At the r²SCAN+rVV10, with independent particles level, Ag3PS4 (space group Pmn21) (gap: own, wavelength: 193, period: 100, width: 30, height: 150) shows a n (film, λ = 193 nm) of 2.24 and a film k at 193 nm of 1.45.